1. zinc-blende SiGe (F-43m): PBE conventional cell volume 176.8 Å³, number of atoms in the cell 8
2. trigonal Eu2HIF2 (P-3m1): r2SCAN+rVV10 conventional cell volume (Z = 1) 116.9 Å³
3. tetragonal HfRuMoN3 (I4mm): PBEsol conventional cell volume 127.6 Å³, number of formula units Z 2
4. orthorhombic Zr (Cmcm): r2SCAN conventional cell volume (8 atoms) 185.9 Å³